Simulation summary

Ca2CuGe3 (space group P6/mmm) by DFT-r2SCAN → magnitude of e²qQ/h at the Ge site 29.0 MHz, maximum germanium nuclear quadrupole resonance (NQR) frequency 4.81 MHz